First-principles data

We ran DFT-HSE06 on Rb₂Cu₃CoF₁₂ in #12 and found that its theoretical direct gap Eg^dir is 0.13 eV.

We ran CAM-B3LYP on CdTe (on the r2SCAN+rVV10 structure) and found that its theoretical direct gap Eg^dir is 3.84 eV. Experimentally, it has a band gap of 1.5 eV (sphalerite, at Γ).

When PaF4 in P-421c is calculated with DFT-r2SCAN, the theoretical direct gap Eg^dir is 0.60 eV and the theoretical band gap including spin-orbit coupling is 0.42 eV.

When K₂USb₂S₆ in #12 is calculated with DFT-HSE06, the theoretical direct gap Eg^dir is 2.28 eV.

We ran DFT-HSE06 on C7H9N in C2/c and found that its theoretical direct gap Eg^dir is 4.93 eV and its theoretical band gap including spin-orbit coupling is 4.72 eV.

We ran DFT-HSE06 on CuSO₄·3H₂O in #9 and found that its theoretical direct gap Eg^dir is 4.37 eV.

When CsTlAl₂Cl₈ in #148 is calculated with DFT-HSE06, the theoretical direct gap Eg^dir is 5.93 eV, the theoretical band gap including spin-orbit coupling is 5.56 eV and the theoretical minimum direct band gap with spin-orbit coupling is 5.56 eV.

When ordered BaTe₀.₅Se₀.₂₅S₀.₂₅ in #10 is calculated with DFT-HSE06, the theoretical direct gap Eg^dir is 2.35 eV, the theoretical band gap including spin-orbit coupling is 2.10 eV and the theoretical minimum direct band gap with spin-orbit coupling is 2.10 eV.